First-principles data

ordered Hg0.5Zn0.5BeTe2 (I-4), put: acceptor, on: cation, density: saturated, kelvin: 300, level: hse06-edges by py-sc-fermi, on r²SCAN's energies with HSE06's band edges -> log10 of the free holes per cm³ at 300 K 17.3, log10 of the dissolved acceptor atoms per cm³ 19.7, Fermi level at 300 K, above the valence-band top 0.13 eV